formula  method  remark  result
SnO on HfS2  r2SCAN+rVV10  -  binding energy Eb 11.9 meV/Å^2; interlayer distance 3.69 Å; interfacial dipole -0.175 eV
Mg(OH)2 on WSi2N4  r2SCAN+rVV10  -  binding energy Eb 16.0 meV/Å^2; interlayer distance 2.36 Å; interfacial dipole 0.0263 eV
PbI2 on ZrSe3  r2SCAN+rVV10  -  binding energy Eb 11.41 meV/Å^2; interlayer distance 3.654 Å; interfacial dipole -0.019 eV
CF on SbI3  r2SCAN+rVV10  -  binding energy Eb 10.4 meV/Å^2; interlayer distance 3.22 Å
bilayer with MoSTe on top of HfSe2  r2SCAN+rVV10  unreliable, as it has next to no gap  binding energy Eb 16.0 meV/Å^2; interlayer distance 3.70 Å
bilayer with ZrSeS on top of Sb2Te3  r2SCAN+rVV10  -  binding energy Eb 14.33 meV/Å^2; interlayer distance 3.466 Å; interfacial dipole 0.218 eV
bilayer with MoSe2 on top of Bi2Te3  r2SCAN+rVV10  -  binding energy Eb 15.19 meV/Å^2; interlayer distance 3.57 Å
GaTe on SnS2  r2SCAN+rVV10  -  binding energy Eb 11.91 meV/Å^2; interlayer distance 3.678 Å; interfacial dipole -0.053 eV